crystal, space group, functional, total magnetic moment [μB per formula unit]
Fe2 La1, Fd3̄m, PBEsol+SOC, 3.32
scandium monosulfide (ScS), P6₃/mmc, r2SCAN, 0.00